DFT results

- Nb2NiAs [P21/m], (100) surface, no spin: r2SCAN meta-GGA surface energy σ 1.88 J m⁻²
- TiNiAl2 [P4/mmm], (110) surface, 8.0 Å film: MACE-MPA-0 (machine-learned potential) surface energy σ 1.64 J m⁻²
- aluminum orthovanadate [C222<sub>1</sub>, No. 20], (100) surface plane, Al-terminated, with 2 O beneath: r2SCAN meta-GGA surface energy σ 1.15 J m⁻²
- HgSO<sub>4</sub>·H<sub>2</sub>O [Pna2<sub>1</sub>, No. 33], (101) surface plane: r2SCAN+rVV10 surface energy σ 0.54 J m⁻²
- realgar (arsenic monosulfide), (20-1) surface plane: r2SCAN+rVV10 surface energy σ 0.20 J m⁻²
- BaFe<sub>3</sub>(PO<sub>4</sub>)<sub>3</sub> [Imma, No. 74], (010) surface plane, terminated by half a plane of O, with half a plane of BaPO<sub>2</sub>, half a plane of O and FeO<sub>2</sub> beneath: r2SCAN+U surface energy σ 0.63 J m⁻²
- MnCo2Ga4 [P4/mmm], (201) surface: r2SCAN meta-GGA surface energy σ 1.57 J m⁻²
- intermetallic ErAuAl [Pnma, No. 62], (101) surface plane, ErAu-terminated, with Er beneath: r2SCAN meta-GGA surface energy σ 1.25 J m⁻²
- Mg<sub>2</sub>CdSeS<sub>2</sub> [Cmc2<sub>1</sub>, No. 36], (310) surface plane: r2SCAN meta-GGA surface energy σ 0.51 J m⁻²
- CrB-type calcium monosilicide, (001) surface plane, terminated by half a plane of CaSi, with CaSi beneath: r2SCAN meta-GGA surface energy σ 0.91 J m⁻²
- CaZrTeO<sub>6</sub> [P-31c, No. 163], (11-24) surface plane, O-terminated, with O and CaZrTeO<sub>2</sub> beneath: r2SCAN meta-GGA surface energy σ 1.06 J m⁻²
- lanthanum cobalt germanide La<sub>3</sub>Co<sub>2</sub>Ge<sub>4</sub> [C2/m, No. 12], (010) surface plane, 8.3 Å film: HSE06 hybrid DFT (remark: doubtful: it includes the strain energy of another functional's geometry) surface energy σ 1.34 J m⁻²
- Fe<sub>5</sub>SiB<sub>2</sub> [I4/mcm, No. 140], (112) surface plane: r2SCAN meta-GGA surface energy σ 2.39 J m⁻²
- intermetallic MnAg<sub>3</sub> [P4/nmm, No. 129], (112) surface plane: r2SCAN meta-GGA surface energy σ 1.18 J m⁻²
- AlB2-type scandium diboride, (10-11) surface plane: r2SCAN meta-GGA surface energy σ 2.45 J m⁻²
- calcium cobalt nitride CaCoN [P4<sub>2</sub>/mmc, No. 131], (101) surface plane: r2SCAN meta-GGA surface energy σ 1.37 J m⁻²